Ni$_{2}$CoCr (P4/mmm, #123); GGA-PBEsol (remark: doubtful); longitudinal speed of sound in a polycrystal: 6.709 km/s; transverse speed of sound in a polycrystal: 3.822 km/s; elastic Debye temperature: 576.9 K
Ir$_{7}$NiTa$_{4}$ (C2/m, #12); GGA-PBEsol; longitudinal speed of sound in a polycrystal: 5.065 km/s; transverse speed of sound in a polycrystal: 2.690 km/s; elastic Debye temperature: 364.6 K
VHf$_{2}$CN$_{2}$ (Imm2, #44); GGA-PBEsol (remark: not the ground state; doubtful); longitudinal speed of sound in a polycrystal: 6.569 km/s; transverse speed of sound in a polycrystal: 3.851 km/s; elastic Debye temperature: 575.2 K
CoMoTaTi (F$\bar{4}$3m, #216); EAM (force field); longitudinal speed of sound in a polycrystal: 4.726 km/s; transverse speed of sound in a polycrystal: 2.204 km/s; elastic Debye temperature: 295.5 K